According to PBEsol+D3(BJ), rhombohedral C5N4 [R3c] (ε_biax = +3% in the (11-20) plane, all other strains zero) (remark: doubtful) has an electron effective mass m* of 4.92 mₑ.